Calculated properties

optB86b-vdW predicts that LuAuO (space group P4/nmm) has a total magnetic moment per atom of 0.00 μ_B/atom.
r2SCAN predicts that La2Rh2In (space group P4/mbm) has a ΔHf of -0.78 eV atom⁻¹.